* BaPt3As (No. 63): r²SCAN states at the Fermi level 0.49 per eV per atom